1. Li5SiN3 (C2/c, monoclinic): r2SCAN shifted to the HSE06 gap optical absorption edge at 1 μm⁻¹ (direct transitions only) 4.17 eV, computed onset–gap separation (E_onset − E_gap) 0.54 eV, optical absorption edge at 10 μm⁻¹ (direct transitions only) 5.11 eV, 589 nm absorption coefficient due to k-conserving transitions 0.00 per μm, photovoltaic efficiency limit of a 0.5 μm film from direct optical transitions 0.1 %
2. C5H17N2NaO11P2 (P-1, triclinic): r2SCAN+rVV10 shifted to the HSE06 gap optical absorption edge at 1 μm⁻¹ (direct transitions only) 5.73 eV, computed onset–gap separation (E_onset − E_gap) 0.06 eV, optical absorption edge at 10 μm⁻¹ (direct transitions only) 5.93 eV, 589 nm absorption coefficient due to k-conserving transitions 0.00 per μm, photovoltaic efficiency limit of a 0.5 μm film from direct optical transitions 0.0 %